r2SCAN+rVV10 predicts that AlGeSe (space group R-3m) has a volume of the unit cell (hexagonal axes) of 435.8 Å³ and a number of formula units Z of 6.
MACE-MPA-0 (machine-learned potential) gives Zn3CdMg2O6 (space group Pmmm) a unit cell volume (Z = 1) of 128.0 Å³.